First-principles data

crystal	symmetry	case	functional	remark	highest power factor over relaxation time (300 K) [×10¹⁰ W/(m K² s)]	highest power factor over relaxation time (600 K) [×10¹⁰ W/(m K² s)]	highest power factor over relaxation time (900 K) [×10¹⁰ W/(m K² s)]
La6MoO12	R-3, no. 148	electrons	HSE06 with spin–orbit coupling	The electrons are so heavy that they may hop rather than move in bands, which the calculation assumes	3.4	2.4	2.0